DFT results

Pd4NiCuGa2 (P4/mmm, #123) | PBEsol | density of states within about 0.2 eV of the Fermi level 0.442 states/eV per atom
Sr4Ag3Sn (Pmm2, #25) | r2SCAN | density of states within about 0.2 eV of the Fermi level 0.673 states/eV per atom
IrRh2CoAl4 (R-3m) | PBEsol | density of states within about 0.2 eV of the Fermi level 0.395 states/eV per atom
PdGe (palladium monogermanide) (P213, #198), external pressure of 5 GPa | PBEsol | density of states within about 0.2 eV of the Fermi level 0.329 states/eV per atom
TiZr2Ru (I4/mmm, #139) | r2SCAN | density of states within about 0.2 eV of the Fermi level 0.963 states/eV per atom
WPt5 (Amm2, #38) | PBEsol | density of states within about 0.2 eV of the Fermi level 0.938 states/eV per atom
Sc4TiSb5, slab cut parallel to the (001) plane, t_film ≈ 14 Å, surface ∥ parent {100}_cubic, outermost Sc → Y | LDA | density of states within about 0.2 eV of the Fermi level 0.414 states/eV per atom
PtZnIn (F-43m, #216), (110) surface plane, d_slab = 8.7 Å | HSE06 (remark: doubtful: the k-mesh, or the interpolation on it, may be too coarse) | density of states within about 0.2 eV of the Fermi level 0.374 states/eV per atom